Formula  Symmetry  System  Method  Result  experiment
Sc2Ti3N4  Immm  spin-orbit: if heavy  r2SCAN  electrical resistivity due to phonon scattering at 300 K in the direction of highest conductivity (r²SCAN plus any spin-orbit coupling correction) 28.99 μΩ cm; r2SCAN electrical resistivity anisotropy ratio (max/min, including any SOC correction) 2.75; electron-phonon resistivity at 77 K in the Ziman approximation 3.44 μΩ cm; temperature coefficient of the phonon-limited resistivity at 300 K (r2SCAN, with any spin-orbit correction) 0.453 % per K; electron Drude lifetime τ_D at T = 300 K from r2SCAN, with spin–orbit correction if any 10.7 fs; plasma frequency (r2SCAN, with any SOC correction) 3.21 eV  -
rhombohedral Sc2O3  No. 167  -  PBEsol  theoretical E_g^dir 4.301 eV  Sc2O3 (Ia-3): band gap 6.0 eV (approximate)
tetragonal AgInSiSe4  No. 82  -  r2SCAN+rVV10  electron effective mass 0.22 m0  -
Li3ReO4  I-42m  at 10 GPa  SCAN  atomic volume 9.5 Å3/atom  -